Simulation summary

Q: What does GFN1-xTB (tight binding) give for Ru₉Pt (space group P6̄m2)?
A: The cell volume V is 145.6 Å³ and the number of atoms in the cell is 10.

Q: What does r2SCAN+U give for Ba₃Np₂O₇ (space group I4/mmm)?
A: The cell volume V is 440.9 Å³ and the number of atoms in the cell is 24.

Task: estimate the DFT-r2SCAN result for β-Si₃N₄ (space group P6₃/m).
Answer: cell volume V (14 atoms) 145.5 Å³ and volume per atom 10.39 Å³

Task: estimate the rev-vdW-DF2 result for HfSTe (space group R3̄m).
Answer: cell volume V (hexagonal axes, 18 atoms) 472.4 Å³

Q: What does HSE12 give for Ba5SrLa2Cd8 (space group I4/mmm)?
A: The cell volume V is 1152 Å³ and the number of formula units Z is 2.

Task: estimate the r2SCAN+D3(BJ) result for Si₂O₃H₂ (space group R3̄).
Answer: cell volume V (hexagonal axes, Z = 12) 1004 Å³

Task: estimate the r2SCAN+rVV10 result for C₃H₆N₁₀O (space group P2₁/c).
Answer: cell volume V 767.2 Å³ and number of formula units Z 4

Q: What does DFT (LDA) give for NaAlSnPbO₆ (space group R3)?
A: The cell volume V (hexagonal axes, Z = 3) is 344.3 Å³ and the volume per atom is 11.48 Å³.